Computed values

Q: What does r²SCAN give for tetragonal Co4RuSi5 (cobalt ruthenium silicide) (P4/m, no. 83) (remark: doubtful: it includes the strain energy of another functional's geometry)?
A: The formation energy is -0.34 eV per atom.

Task: estimate the SG4 result for orthorhombic Ag2AsS3 (Imm2, no. 44).
Answer: formation energy -0.03 eV per atom

Task: estimate the r2SCAN+rVV10 result for KCaNpCl6 (P-31c).
Answer: formation energy -2.53 eV per atom

Q: What does PBEsol give for CsCuTe (P63/mmc)?
A: The formation energy is -0.56 eV per atom.

Q: What does r²SCAN give for ScMoN2 (P63mc)?
A: The formation energy is -1.31 eV per atom.

Q: What does r²SCAN give for tetragonal Hf2Zn intermetallic (I4/mmm, no. 139)?
A: The formation energy is -0.20 eV per atom.

Q: What does r²SCAN give for orthorhombic Ba3IrO5 (barium iridium oxide) (Immm, no. 71)?
A: The formation energy is -2.27 eV per atom.

Task: estimate the r2SCAN+rVV10 result for monoclinic Na2SrI2Br2 (C2/m, no. 12).
Answer: formation energy -1.81 eV per atom

Q: What does r2SCAN+rVV10 give for monoclinic RaTeSe2 (Pm, no. 6)?
A: The formation energy is -1.20 eV per atom.

Q: What does r²SCAN give for BaSnWO6 (P312)?
A: The formation energy is -2.43 eV per atom.

Task: estimate the r2SCAN+rVV10 result for tetragonal CdAs2 (cadmium arsenide) (P4_12_12, no. 92).
Answer: formation energy -0.11 eV per atom
Experiment gives CdAs2 (I4122) a formation enthalpy of -4.2 kcal/mol (298 K).

Q: What does r²SCAN give for monoclinic Y6BiAs2S3 (C2/m, no. 12)?
A: The formation energy is -1.90 eV per atom.